Simulation summary

Compound  Space group  Theory  Result
Na₂IrBr₅  P4/mmm  DFT-LDA  cell volume V (8 atoms) 231.1 Å³
TaPd₅  Cmmm  GAM  unit-cell volume (12 atoms) 191.0 Å³
CsAg₂VSeS₃  Pna2₁  r2SCAN+rVV10  unit cell volume (32 atoms) 862.1 Å³
NaCuZnTe₂  R3m  r2SCAN meta-GGA  conventional cell volume (hexagonal axes) 382.2 Å³; number of atoms in the cell 15